Ta3NbCr3 (P-6m2, no. 187) / PET-OMat-S (machine-learned potential) / unit cell volume: 108.9 Å³ / number of formula units Z: 1
Al2PAs (R3m, no. 160) / r2SCAN / unit cell volume (hexagonal axes, 12 atoms): 260.8 Å³ / volume per atom: 21.74 Å³
Sc3ZrPd2 (P4/mmm) / PBEsol / unit cell volume (6 atoms): 114.6 Å³ / volume per atom: 19.10 Å³
Hf2Ti4Al3N3 (C2/c, no. 15) / r2SCAN / unit cell volume: 659.5 Å³ / number of atoms in the cell: 48
MgCdSSe (R3m, no. 160) / r2SCAN / unit cell volume (hexagonal axes): 617.6 Å³ / number of formula units Z: 6
SrAg2Al2 (P4/nmm, no. 129) / r2SCAN / unit cell volume (Z = 2): 219.9 Å³
NiVO4 (C2/m, no. 12) / SevenNet-0 (machine-learned potential) / unit cell volume (24 atoms): 283.6 Å³
Hg2GeO4 (Pnma, no. 62) / r2SCAN / unit cell volume (28 atoms): 474.9 Å³
Zr6Os7Al16 (Fm-3m, no. 225) / r2SCAN / unit cell volume (116 atoms): 1870 Å³
In2Al2NAs3 (Pm, no. 6) / WC / unit cell volume: 172.3 Å³ / number of atoms in the cell: 8
Ca4Mg2Co3Rh (C2, no. 5) / HSE06 (remark: doubtful) / unit cell volume: 467.8 Å³ / number of formula units Z: 2 / volume per atom: 23.39 Å³
NbVPt14 (P-1, no. 2) / r2SCAN / unit cell volume (Z = 1): 243.4 Å³
SrZn2GaSi (I4mm) / HSE12s / unit cell volume: 200.4 Å³ / number of atoms in the cell: 10
Ti6Co5Cu (Immm, no. 71) / PBEsol / unit cell volume: 310.0 Å³ / number of atoms in the cell: 24
CsPd4Ge2Si (P4/mmm, no. 123) / r2SCAN / unit cell volume: 171.0 Å³ / number of atoms in the cell: 8
AgCuB2Se4 (P2221) / r2SCAN / unit cell volume (48 atoms): 865.4 Å³ / volume per atom: 18.03 Å³
Li47N11Te7 (Cm, no. 8) / r2SCAN / unit cell volume: 1644 Å³ / number of atoms in the cell: 130 / volume per atom: 12.65 Å³
CoAl2Si (C2/m, no. 12) / r2SCAN / unit cell volume (32 atoms): 435.8 Å³
α-PbO2-type GeO2 / r²SCAN+D3(BJ) / unit cell volume (12 atoms): 108.8 Å³
Y3CuSnS7 (P63, no. 173) / PET-MAD-S 1.6 (machine-learned potential) / unit cell volume (24 atoms): 512.9 Å³
delta-HfN / TM / unit cell volume (8 atoms): 91.57 Å³
Th3IrO4H5 (P4/mbm) / r²SCAN+rVV10 / unit cell volume (26 atoms): 293.5 Å³ / volume per atom: 11.29 Å³
CaTi2N3 (Immm, no. 71) / r2SCAN / unit cell volume: 142.1 Å³ / number of formula units Z: 2
RbK3O2 (P-4m2, no. 115) / r2SCAN / unit cell volume: 135.3 Å³ / number of formula units Z: 1
Ge2SSe (Pmn21, no. 31) / rVV10 / unit cell volume: 188.6 Å³ / number of formula units Z: 2
Fe3Se4S2 (Pm) / r2SCAN / unit cell volume (Z = 2): 278.8 Å³
VRuAgAu (Pmmm, no. 47) / OFR2 (remark: doubtful) / unit cell volume (4 atoms): 60.17 Å³
Ti2RhNiSb2 (R3m, no. 160) / PBEsol / unit cell volume (hexagonal axes, Z = 3): 320.2 Å³
Pb4ZnSeTe4 (I4/mmm) / r2SCAN / unit cell volume (20 atoms): 656.8 Å³
tetragonal TiH2 / r2SCAN / unit cell volume (Z = 2): 42.60 Å³
Ru3HgB (Pm-3m, no. 221) / PBE / unit cell volume (Z = 1): 71.22 Å³
Cr2Ge (I4/mcm, no. 140) / r2SCAN / unit cell volume: 183.2 Å³ / number of atoms in the cell: 12 / volume per atom: 15.27 Å³